crystal; symmetry; theory; B_0 [GPa]
BaNi2P4; Immm; r2SCAN meta-GGA; 107
trigonal CsNO2; P3121; r2SCAN meta-GGA; 18